Calculated properties

PBEsol gives Al$_7$Co$_5$Cu$_2$ (space group Cmmm) a volume of the conventional unit cell (28 atoms) of 326.8 Å³. PBEsol predicts that C$_3$MoNbW (space group Pm) (remark: doubtful: it relaxed to a cell whose proportions differ from the given one's by over 8%) has a cell volume (Z = 1) of 63.44 Å³. PBEsol predicts that Au2InBS4 (space group I-4) has a unit cell volume of 311.3 Å³ and a number of formula units Z of 2. r2SCAN+rVV10 gives ScSiTe (space group P$\bar{6}$m2) a cell volume V (Z = 2) of 141.5 Å³ and a volume per atom of 23.59 Å³.